First-principles data

BiMnO₃ in P2₁/c, transition: Curie | r2SCAN+U fit to orders | T_C^MFA (total-energy mapping) 605 K | θ_CW (fit to energies of magnetic configurations) 534 K | width of the magnon spectrum from mapping the energies of magnetic orders onto a spin model 167 meV | magnon stiffness by total-energy mapping analysis 190 meV Å²; vs observed: BiMnO3 (phase not stated): Curie-Weiss temperature 126 K